According to r²SCAN, SrCaNi2Zn [Imm2] (on the lattice of SrCaPd2Zn) has a lowest q = 0 optical phonon frequency ν_opt (minus sign if imaginary) of 86.67 cm⁻¹.

At the DD-r²SCANH level, PbFBr [P4/nmm] shows a theoretical band gap of 4.19 eV.

At the r²SCAN+rVV10 level, monoclinic Ba6IrP2Br3 [C2/m] shows a Ba-projected mean phonon frequency of 83 cm⁻¹, an Ir-projected mean phonon frequency of 59 cm⁻¹, a P-projected mean phonon frequency of 200 cm⁻¹ and a Br-projected mean phonon frequency of 78 cm⁻¹.

At the r²SCAN level, Ca3MnN3 [Cmcm] shows a mh* (∥ c) of 0.98 m0, a hole effective mass along a of 1.2 m0 and a hole effective mass along the b axis of 15 m0.

At the HSE06 + spin-orbit coupling level, the In0.0625Ga0.9375N/Al0.4375Ga0.5625N interface, coherently strained to (0001)-oriented GaN shows a conduction-band edge of Al0.4375Ga0.5625N above that of In0.0625Ga0.9375N of 0.668 eV, a theoretical band gap Eg of In0.0625Ga0.9375N of 2.962 eV and a theoretical band gap Eg of Al0.4375Ga0.5625N of 4.003 eV.

At the r²SCAN level, Nb11Ni [Immm] shows a near-Fermi-level density of states (DOS, window half-width ≈ 0.4 eV) of 1.052 states/eV per atom.

At the r²SCAN level, Ba2Au3GaGe4 [P-4m2] shows a Ba 5p orbital occupancy per atom of 6.0, an occupied Ba 5p band centre relative to EF of -13.50 eV, an Au 5d orbital occupancy per atom of 9.6, an occupied Au 5d band centre relative to EF of -4.99 eV, a Ga 4s orbital occupancy per atom of 1.3 and an occupied Ga 4s band centre relative to EF of -6.16 eV.

At the r²SCAN level, NiCr5O9 [P-3] shows a mean atomic spin moment of nickel including its induced spin density of 1.83 μ_B.

At the r²SCAN level, a random alloy of FePt0.5Pd0.5 [P4/mmm] shows a volume of 13.8 Å3/atom.

At the r²SCAN+U level, RbMnZrF7 [Cmcm] shows a mean atomic spin moment of manganese including its induced spin density of 5 μ_B.

According to r²SCAN, a hole trapped by its own lattice distortion in tetragonal NaLi3SiO4 [I4_1/a] has a polaron binding energy of 0.95 eV, a level energy relative to the VBM (E − E_VBM) of 2.52 eV and a lattice distortion energy of 1.57 eV.

At the r²SCAN+rVV10 level, antifluorite K2Se shows an E above hull of 0.0 meV/atom, a crystal binding energy relative to isolated atoms of 2.81 eV atom⁻¹ and a theoretical density of 2.35 g/cm3. Measurements on it find a cohesive energy of 175 kcal/mol (298 K) and a density of 2.29 g/cm³ (cubic, 298 K).

According to r²SCAN, monoclinic LaMnOSe2 [C2/m] (for T = 600 K) has a median mean free path of heat carriers of 7.4 nm, a median group velocity of heat-carrying phonons of 2.2 km s⁻¹ and a median lifetime of heat-carrying phonons of 3.2 ps.

According to r²SCAN, rhombohedral Mn5Co2 [R-3m] has a G of 55 GPa.

According to r²SCAN, Ti2CdC MAX phase has a G of 70.5 GPa, a Young's modulus of elasticity of 178 GPa, a Poisson's ratio σ of 0.26, a theoretical density of 6.13 g/cm3, a bulk modulus under hydrostatic loading of 123 GPa and a universal anisotropic index of 1.0.

According to r²SCAN, orthorhombic Sc2MgRh2 [Immm] has a volume-normalised absorption cross-section of a small spherical particle in water over 400–700 nm of 15 μm²/μm³ and a volume-normalised absorption cross-section of a small spherical particle in water over 700–1350 nm of 6.7 μm²/μm³.

At the r²SCAN+rVV10 level, monoclinic Cs2KUTe4 [P2/m] shows a magnetic moment per atom of 0.00 μB/atom.

According to r²SCAN+rVV10, orthorhombic ZrSiTe4 [Cmc2_1] has an average QTAIM charge of Zr of 1.67 e, an average QTAIM charge of Si of 0.38 e and an average QTAIM charge of Te of -0.51 e.

At the r²SCAN level, cubic TiFeCoSn [F-43m] shows an unscreened Drude plasma energy of 3.45 eV, a lowest plasmon frequency of 18.60 eV, a solar absorptance of an opaque sample of 48 %, a luminous transmittance T_lum for a 10 nm thin film of 21 % and an interband ε2 averaged over 800–2500 nm of 22.

At the r²SCAN level, migration of the As interstitial in monoclinic HfO2 (charge state +3) (remark: this method missed its lab check) shows a migration energy along the [1 0 1] direction of 3.31 eV.

At the r²SCAN+rVV10 level, Sr3US6 [R-3c] (at 600 K) shows a cubic anharmonicity of the forces at classical thermal amplitudes as a percentage of the harmonic term of 24, a 100 × τ_4ph⁻¹/τ_total⁻¹ for heat-carrying modes of 11 and a coherence contribution to lattice thermal conductivity in percent of 28.

According to r²SCAN, hexagonal YInO3 [P6_3/mmc] has an E above hull of 26 meV/atom, a crystal binding energy relative to isolated atoms of 5.84 eV atom⁻¹ and a theoretical density of 5.91 g/cm3.

At the r²SCAN+rVV10 level, rhombohedral Bi2MgTe4 [R-3m] shows a volume of 32.6 Å3/atom.

At the HSE06 level, a (0001)-oriented rhombohedral Sr14Al8Ge3 surface [R-3] (top layer half a layer of Sr, then Al, from the bulk band edges) shows a surface ionisation energy of 2.75 eV.